DFT results

We ran r2SCAN on Hf_Ta in TaCo₇ (space group Fm3̄m, No. 225) (1 in every 4 substituted) (remark: doubtful) and found that its substitution energy E_sub is -0.24 eV.